[GGA-PBEsol] A15 PdTi3: unit cell volume (8 atoms) = 124.7 Å³